Simulation summary

[PET-OMat-S (machine-learned potential)] orthorhombic InAlGa2P2Bi2 in Amm2, #38: unit cell volume (16 atoms) = 450.4 Å³
[HSE] Sr3ZnTaNbO9 in P3m1: unit cell volume (Z = 1) = 194.3 Å³